Computed values

According to r²SCAN, the barium samarium copper oxide Ba₂SmCu₃O₇ (space group Pmmm, no. 47) has a largest local spin moment inside an atomic sphere, neglecting 4f moments of 0.42 μB.